[AMSET without the carriers' screening of phonons (r2SCAN's bands fitted to HSE06's, with spin-orbit coupling)] CuGaSSe (Cc), temperature: 300, bands: hse06, carriers: electrons, doping: 19: thermoelectric power from AMSET for 10¹⁹ electrons/cm³ at 300 K = -104 uV/K, (S²σ)_max (n-type, T = 300 K, AMSET) = 4.9 μW/(cm K²), maximum n-type power factor along the best axis at 300 K (AMSET) = 5.0 μW/(cm K²), thermoelectric power factor (PF) anisotropy ratio, best/worst axis, with electron doping optimised for the best axis (AMSET, T = 300 K) = 1.0, peak n-type ZT at 300 K with an assumed lattice thermal conductivity = 0.13